At the AFQMC on cohesion (against r²SCAN) level, matlockite-type calcium chloride fluoride shows an AFQMC correction to E_coh of -0.07 eV atom⁻¹.
At the AFQMC on cohesion (against r²SCAN) level, NaSi2N3 (Cmc21) shows an AFQMC correction to E_coh of 0.06 eV atom⁻¹.
At the AFQMC on cohesion (against r²SCAN) level, SrCuSeF (P4/nmm) shows an AFQMC correction to E_coh of -0.11 eV atom⁻¹.